Simulation summary

BC₁₆Ga₁₅V₄₈ [Pmm2, #25], compare: mixture / RPBE / V_RPBE 12.35 Å3/atom / ΔE_f (RPBE) -0.399 eV atom⁻¹